DFT results

According to a dielectric-dependent hybrid + SOC, β-Al0.75In0.25GaO3/β-Ga2O3 on β-AlGaO3(010) (remark: this method failed a lab check: barrier for holes) has a hole barrier from β-Al$_{0.75}$In$_{0.25}$GaO$_3$ into β-Ga$_2$O$_3$ of 0.084 eV. At the r²SCAN level, the (100) surface of BaAl2Si2 [Cmcm] (ending in BaAl2Si2 over BaAl2Si2) shows a directionally averaged tensile surface stress of 0.7 N/m.